r²SCAN with independent particles and HSE06's gap, where absorption reaches 1 per μm predicts that NaSr2ReO6 (I4/m) (remark: by direct transitions alone, 0.26 eV above the indirect gap) has an optical absorption edge taken at α = 1 μm⁻¹ of 3.76 eV.
r²SCAN with independent particles and G0W0's gap, where absorption reaches 1 per μm gives monoclinic F6Hg3Sn (P21/c) (gap: G0W0, wavelength: 589, thickness: 500) (remark: by direct transitions alone, 0.10 eV above the indirect gap) an optical absorption edge taken at α = 1 μm⁻¹ of 4.68 eV.
Experimentally, O3W (P21/c) has an electronic permittivity of 5 (300 K). an independent-particle absorption spectrum (r²SCAN+D4, shifted to HSE06's gap) gives tetragonal O3W (P4/nmm) an optical absorption edge taken at α = 1 μm⁻¹ of 2.86 eV, an electronic contribution to the relative permittivity at the independent-particle level of 5.47, a polarization-dependent absorption edge shift of 1.36 eV, an optical absorption coefficient α at 350 nm of 18.24 per μm and a calculated absorption onset relative to the band gap of 1.12 eV.
r²SCAN+rVV10 with independent particles and HSE06's gap, where absorption reaches 1 per μm predicts that Ca2BCF3 (Cmce) (remark: by direct transitions alone, 0.03 eV above the indirect gap) has an optical absorption edge taken at α = 1 μm⁻¹ of 1.85 eV.
PBE with independent particles and HSE06's gap, where absorption reaches 1 per μm gives rhombohedral Ag3Cs3Sb2 (R-3m) (gap: HSE06, wavelength: 589, thickness: 500) (remark: by direct transitions alone, 0.12 eV above the indirect gap) an optical absorption edge taken at α = 1 μm⁻¹ of 2.01 eV.
r²SCAN+rVV10 with independent particles and G0W0's gap, where absorption reaches 1 per μm predicts that Nb2TeSI2 (Imm2) (gap: G0W0, wavelength: 1064, thickness: 500) has an optical absorption edge taken at α = 1 μm⁻¹ of 0.73 eV.
r²SCAN with independent particles and G0W0's gap, where absorption reaches 1 per μm predicts that triclinic AlO13Sn4Ta3 (P1) (remark: by direct transitions alone, 0.57 eV above the indirect gap) has an optical absorption edge taken at α = 1 μm⁻¹ of 2.89 eV.
r²SCAN+rVV10 with independent particles and G0W0's gap, where absorption reaches 1 per μm gives spinel MgSc2Se4 (Fd-3m) (gap: G0W0, wavelength: 480, thickness: 500) (remark: 0.33 eV above the gap) an optical absorption edge taken at α = 1 μm⁻¹ of 3.04 eV.